Formula  Symmetry  Functional  Result
Ca₂RhO₄  Cmmm  HSE06  sizes of the largest moments within atomic spheres (Rh) 0.60 μB
NiThF₆  Fm3̄m  HSE06  sizes of the largest moments within atomic spheres (Ni) 1.77 μB